{"compound": "intermetallic SrAg", "space_group": "Cmcm", "method": "r2SCAN", "elastic constant (C44) [GPa]": 19.4, "elastic constant (C55) [GPa]": 16.9, "elastic constant (C66) [GPa]": 15.7}
{"compound": "intermetallic HfNiZn2", "space_group": "Cmcm", "method": "r2SCAN", "elastic constant (C11) [GPa]": 187, "elastic constant (C12) [GPa]": 114, "elastic constant (C13) [GPa]": 136, "elastic constant (C22) [GPa]": 220, "elastic constant (C23) [GPa]": 104, "elastic constant (C33) [GPa]": 159}
{"compound": "As1 Fe2 Te3", "space_group": "Pm", "method": "r2SCAN", "elastic constant (C44) [GPa]": 59.6, "elastic constant (C55) [GPa]": 91.4, "elastic constant (C66) [GPa]": 75.5, "elastic constant (C15) [GPa]": -1.7, "elastic constant (C25) [GPa]": 4.4, "elastic constant (C35) [GPa]": -9.6}
{"compound": "intermetallic LaNi4Pt", "space_group": "Cmmm", "method": "r2SCAN", "elastic constant (C11) [GPa]": 231, "elastic constant (C12) [GPa]": 121, "elastic constant (C13) [GPa]": 108, "elastic constant (C22) [GPa]": 241, "elastic constant (C23) [GPa]": 99.6, "elastic constant (C33) [GPa]": 294}
{"compound": "Ge1 Se3 Tl2", "space_group": "P-1", "method": "r²SCAN+rVV10", "elastic constant (C44) [GPa]": 12.5, "elastic constant (C55) [GPa]": 6.9, "elastic constant (C66) [GPa]": 2.9, "elastic constant (C14) [GPa]": -0.9, "elastic constant (C15) [GPa]": -1.0, "elastic constant (C16) [GPa]": -1.4}
{"compound": "intermetallic NiAuZn", "space_group": "Cm", "method": "r2SCAN", "elastic constant (C11) [GPa]": 219, "elastic constant (C12) [GPa]": 137, "elastic constant (C13) [GPa]": 113, "elastic constant (C22) [GPa]": 210, "elastic constant (C23) [GPa]": 143, "elastic constant (C33) [GPa]": 207}
{"compound": "Ag1 La1 Se1 Sr1 Te2", "space_group": "Cmcm", "method": "r²SCAN+rVV10", "elastic constant (C11) [GPa]": 80.4, "elastic constant (C12) [GPa]": 31.7, "elastic constant (C13) [GPa]": 25.4, "elastic constant (C22) [GPa]": 68.3, "elastic constant (C23) [GPa]": 29.1, "elastic constant (C33) [GPa]": 76.5}
{"compound": "intermetallic SrCa3Ni", "space_group": "P-1", "method": "r²SCAN+rVV10", "elastic constant (C24) [GPa]": 3.8, "elastic constant (C25) [GPa]": -1.1, "elastic constant (C26) [GPa]": -7.3, "elastic constant (C34) [GPa]": -2.5, "elastic constant (C35) [GPa]": -2.3, "elastic constant (C36) [GPa]": 0.9}
{"compound": "SrCaPd5As2 (strontium calcium palladium arsenide)", "space_group": "P4/mmm", "method": "r2SCAN", "elastic constant (C11) [GPa]": 107, "elastic constant (C12) [GPa]": 1.4, "elastic constant (C13) [GPa]": 50.8, "elastic constant (C33) [GPa]": 92.7, "elastic constant (C44) [GPa]": 39.2, "elastic constant (C66) [GPa]": 15.3}
{"compound": "CrP4 (chromium phosphide)", "space_group": "C2/m", "method": "r2SCAN", "elastic constant (C44) [GPa]": 78.5, "elastic constant (C55) [GPa]": 127, "elastic constant (C66) [GPa]": 80.9, "elastic constant (C15) [GPa]": 16.2, "elastic constant (C25) [GPa]": -43.6, "elastic constant (C35) [GPa]": 11.2}
{"compound": "Ge2 La3 O14 Sb1 Zn3", "space_group": "P321", "method": "r2SCAN", "elastic constant (C11) [GPa]": 154, "elastic constant (C12) [GPa]": 89.7, "elastic constant (C13) [GPa]": 92.2, "elastic constant (C33) [GPa]": 229, "elastic constant (C44) [GPa]": 40.6, "elastic constant (C14) [GPa]": 5.2}
{"compound": "Bi1 F1 O3 S1", "space_group": "P21/m", "method": "r2SCAN", "remark": "elastically unstable", "elastic constant (C44) [GPa]": 14.7, "elastic constant (C55) [GPa]": 3.1, "elastic constant (C66) [GPa]": -2.7, "elastic constant (C15) [GPa]": 7.4, "elastic constant (C25) [GPa]": 3.5, "elastic constant (C35) [GPa]": 1.9}
{"compound": "TiNiIrZn", "space_group": "I-4m2", "method": "r2SCAN", "elastic constant (C11) [GPa]": 268, "elastic constant (C12) [GPa]": 165, "elastic constant (C13) [GPa]": 189, "elastic constant (C33) [GPa]": 270, "elastic constant (C44) [GPa]": 115, "elastic constant (C66) [GPa]": 131}
{"compound": "C9H10N4O3", "space_group": "P-1", "method": "r²SCAN+rVV10", "elastic constant (C45) [GPa]": 0.3, "elastic constant (C46) [GPa]": -3.2, "elastic constant (C56) [GPa]": 0.1}
{"compound": "intermetallic MgNi6Al5", "space_group": "Immm", "method": "r2SCAN", "elastic constant (C44) [GPa]": 122, "elastic constant (C55) [GPa]": 36.3, "elastic constant (C66) [GPa]": 124}
{"compound": "C14H12CoN4O2", "space_group": "C2/c", "method": "r²SCAN+rVV10", "elastic constant (C44) [GPa]": 5.8, "elastic constant (C55) [GPa]": 7.7, "elastic constant (C66) [GPa]": 7.1, "elastic constant (C15) [GPa]": 1.4, "elastic constant (C25) [GPa]": 4.3, "elastic constant (C35) [GPa]": 2.9}